Simulation summary

Crystal & Symmetry & Theory & Remark & Result \\
\hline
orthorhombic TaW2Mo & #71 & DFT (PBEsol) & - & unit cell volume 127.9 Å³; number of atoms in the cell 8; volume per atom 15.99 Å³ \\
hexagonal LaAg2 & #191 & DFT (PBEsol) & - & volume of the unit cell (3 atoms) 70.23 Å³ \\
tetragonal Ag2CdO4 & #88 & SevenNet-0 (machine-learned potential) & - & unit cell volume 360.2 Å³; number of formula units Z 4 \\
tetragonal LaY4 & #87 & vdW-DF3-opt2 & - & volume of the unit cell (Z = 2) 321.7 Å³; volume per atom 32.17 Å³ \\
Ru3As & Pm-3n & DFT (r2SCAN) & - & unit cell volume 113.3 Å³; number of atoms in the cell 8 \\
NbTe3 & Cmcm & r²SCAN+rVV10 & - & conventional cell volume (16 atoms) 429.0 Å³ \\
monoclinic SrY2F8 & #12 & PET-MAD-S 1.6 (machine-learned potential) & - & volume of the conventional unit cell (22 atoms) 290.7 Å³ \\
monoclinic RhScBr6 & #5 & r²SCAN+D3(BJ) & - & unit cell volume 448.1 Å³; number of formula units Z 2 \\
cubic Rb2AgRhF6 & #225 & DFT (PBEsol) & - & volume of the unit cell 641.8 Å³; number of formula units Z 4; volume per atom 16.04 Å³ \\
In2Al3As4Sb & R3m & MACE-MPA-0 (machine-learned potential) & - & unit cell volume (hexagonal axes) 805.8 Å³; number of atoms in the cell 30 \\
monoclinic Mg4BiAsN6 & #8 & DFT (PBEsol) & - & unit cell volume 317.6 Å³; number of formula units Z 2 \\
C5H4N2O3Te2 & P-1 & rVV10 & doubtful: the cell isn't fully relaxed & volume of the conventional unit cell 433.6 Å³; number of formula units Z 2; volume per atom 13.55 Å³ \\
monoclinic SrZrGe2O7 & #14 & hybrid DFT (HSE06) & - & unit-cell volume (44 atoms) 630.1 Å³ \\
Zr3Fe5Al & P63/mcm & DFT (r2SCAN) & - & conventional cell volume (Z = 4) 544.7 Å³; volume per atom 15.13 Å³ \\
tetragonal V4GaPb & #123 & DFT-LDA & - & unit-cell volume (Z = 1) 86.74 Å³; volume per atom 14.46 Å³ \\
Zr5GeSb3 & P63/mcm & DFT (PBE) & - & cell volume 383.8 Å³; number of atoms in the cell 18; volume per atom 21.32 Å³ \\
monoclinic Te3Se & #5 & r²SCAN+rVV10 & - & unit cell volume (24 atoms) 771.4 Å³ \\
LiOCN & R3m & DFT (r2SCAN) & - & unit cell volume (hexagonal axes) 129.1 Å³; number of formula units Z 3; volume per atom 10.76 Å³ \\
InVO2 & C2/m & r²SCAN+U & - & volume of the unit cell (Z = 2) 103.9 Å³ \\
tetragonal MoWO6 & #99 & PET-OMat-S (machine-learned potential) & - & unit cell volume 114.4 Å³; number of formula units Z 1 \\
rhombohedral Li2AgGa2 & #166 & DFT (r2SCAN) & - & unit cell volume (hexagonal axes) 228.3 Å³; number of formula units Z 3 \\
MnFeCoSi & F-43m & DFT (r2SCAN) & - & unit cell volume (Z = 4) 172.2 Å³ \\
cubic KTaF6 & #225 & MS-B86bl & - & volume of the unit cell (Z = 4) 819.4 Å³ \\
trigonal TiIrAl3 & #156 & hybrid DFT (HSE06) & - & unit cell volume (Z = 1) 83.67 Å³ \\
monoclinic Ca2Rh2Ge & #15 & DFT (r2SCAN) & - & volume of the conventional unit cell (Z = 4) 410.2 Å³; volume per atom 20.51 Å³ \\
YCoC2 & Amm2 & DFT (r2SCAN) & - & unit-cell volume (8 atoms) 95.44 Å³ \\
hexagonal Os2B3 & #194 & DFT (PBEsol) & - & cell volume V (Z = 2) 94.67 Å³; volume per atom 9.467 Å³ \\
In2GaAlAsN3 & Pm & DFT (PBE) & - & volume of the conventional unit cell 129.2 Å³; number of formula units Z 1; volume per atom 16.15 Å³ \\
tetragonal La8Fe4Ti4P3N12S & #99 & DFT (r2SCAN) & - & unit cell volume (32 atoms) 495.0 Å³ \\
hexagonal TiTaAl & #194 & MS2 & - & unit cell volume 98.35 Å³; number of formula units Z 2 \\
BaMg3Sn3 & P21/m & DFT (r2SCAN) & - & conventional cell volume (14 atoms) 417.6 Å³ \\
Cs2Hg6S7 & P42nm & r²SCAN+rVV10 & - & unit-cell volume (Z = 2) 850.2 Å³; volume per atom 28.34 Å³ \\